First-principles data

the Boltzmann equation for a metal (on r2SCAN's electron-phonon coupling, with PBEsol's spin-orbit correction) gives Zr10In3Bi3 (space group P-62m) a mean free path of electrons at 300 K in r2SCAN, with any correction for spin-orbit coupling of 3.7 nm, a phonon-limited resistivity at 300 K in r2SCAN, with any correction for spin-orbit coupling of 85.78 μΩ cm, a resistivity at 300 K of a square wire 8 nm wide in r2SCAN, with any correction for spin-orbit coupling of 60.3 μΩ cm, a Drude lifetime of the electrons at 300 K of 11.3 fs, a ratio of the highest to the lowest resistivity by direction in r2SCAN, with any correction for spin-orbit coupling of 2.66 and a phonon-limited resistivity at 300 K along the best direction in r2SCAN, with any correction for spin-orbit coupling of 50.07 μΩ cm.
phonons alone in r2SCAN, at 300 K predicts that CaPd2P2 (space group I4/mmm) has a mean free path of electrons at 300 K in r2SCAN, with any correction for spin-orbit coupling of 7.2 nm and a phonon-limited resistivity at 300 K in r2SCAN, with any correction for spin-orbit coupling of 20.11 μΩ cm.